[r2SCAN+rVV10 shifted to the HSE06 gap] C6H12CaO12S2 [P-1]: refractive index in the long-wavelength limit = 1.63, optical dielectric constant = 2.66, n(589 nm) = 1.66, Δn (long-wavelength limit) = 0.215, birefringence at 589 nm = 0.246, ν_d = 31
[HSE06 hybrid DFT] RuYbSr2O6 [P2_1/c, No. 14]: calculated band-gap energy = 2.34 eV
[HSE06 hybrid DFT] VTaO5 [P2_1/c, No. 14], Ta self-interstitial (Ta_i): (+5/+4) thermodynamic transition level above the valence band edge = 2.64 eV, (+5/+4) thermodynamic transition level below the conduction band edge = 0.97 eV
[r2SCAN with HSE06 band edges] BeZnGe2N4 [I-4, No. 82], Sb-on-Ge substitution (Sb_Ge), Wyckoff position 2d (0, 0.5, 0.75), chemical potentials set by the host's decomposition products: formation energy for E_F in the middle of the band gap = 2.40 eV